{"compound": "InY7S5", "space_group": "Cmcm", "method": "r2SCAN", "number of electrons outside the atoms per formula unit": 0.22}
{"compound": "Pd2Mg3Y2", "space_group": "C2/m", "method": "r2SCAN", "number of electrons outside the atoms per formula unit": 0.18}
{"compound": "Al6NiLa", "space_group": "P4/mmm", "method": "r2SCAN", "number of electrons outside the atoms per formula unit": 0.58}
{"compound": "Au2AgBa5", "space_group": "I4/mcm", "method": "r2SCAN", "number of electrons outside the atoms per formula unit": 0.04}